Calculated properties

Calculations on orthorhombic HfSi4TaTi2 [Pmmm, orthorhombic] with PET-MAD-S 1.6 (machine-learned potential) yield a cell volume (Z = 1) of 124.1 Å³. With PBE+D3(BJ), we obtain for trigonal S4TaW [P-3m1, trigonal] a cell volume of 217.3 Å³ and a number of formula units Z of 2. With DFT (r2SCAN), we obtain for hexagonal Ca3Ni2Y2 [P-6m2, hexagonal] a cell volume (7 atoms) of 221.3 Å³ and a volume per atom of 31.61 Å³. Calculations on hexagonal AlB3N2P2 [P-6m2, hexagonal] with rev-vdW-DF2 yield a cell volume of 107.6 Å³, a number of formula units Z of 1 and a volume per atom of 13.45 Å³. Calculations on rhombohedral CaMgO8Sc4 [R3m, rhombohedral] with DFT (r2SCAN) yield a cell volume (hexagonal axes) of 527.9 Å³ and a number of atoms in the cell of 42. With PET-OMat-S (machine-learned potential), we obtain for tetragonal AlCo2Ni [I4/mmm, tetragonal] a cell volume of 90.66 Å³ and a number of formula units Z of 2. With DFT-PBEsol, we obtain for monoclinic HgPbS3SeSn2 [Pm, monoclinic] a cell volume of 196.3 Å³ and a number of formula units Z of 1. Calculations on orthorhombic Ag2Cu4Pt [Imm2, orthorhombic] with SOGGA yield a cell volume of 186.4 Å³, a number of formula units Z of 2 and a volume per atom of 13.31 Å³. With MACE-MPA-0 (machine-learned potential), we obtain for orthorhombic ordered Ge0.25Si0.75O2 [Immm, orthorhombic] a cell volume of 203.8 Å³ and a number of atoms in the cell of 24. Calculations on Hg4SSe3 [P3m1] with SCAN yield a cell volume of 226.3 Å³, a number of formula units Z of 1 and a volume per atom of 28.28 Å³. Calculations on chalcopyrite silver aluminium diselenide [I-42d, tetragonal] with PET-MAD-S 1.6 (machine-learned potential) yield a cell volume (16 atoms) of 393.5 Å³ and a volume per atom of 24.59 Å³. Calculations on orthorhombic Fe4GaW3 [Pmmm, orthorhombic] with PET-OMat-S (machine-learned potential) yield a cell volume of 105.4 Å³ and a number of atoms in the cell of 8. With DFT (LDA), we obtain for tetragonal GaZr2 [I4/mcm, tetragonal] a cell volume (12 atoms) of 230.5 Å³. Calculations on tetragonal Cs2GeHgSe4 [I-42m, tetragonal] with PET-OMAD-S (machine-learned potential) yield a cell volume of 501.6 Å³, a number of formula units Z of 2 and a volume per atom of 31.35 Å³. Calculations on rhombohedral FGeSr [R-3m, rhombohedral] with PBEsol+D3 yield a cell volume (hexagonal axes) of 367.0 Å³ and a number of formula units Z of 6. With DFT-PBE, we obtain for hexagonal SiSn3 [P6_3mc, hexagonal] a cell volume of 257.2 Å³ and a number of formula units Z of 2.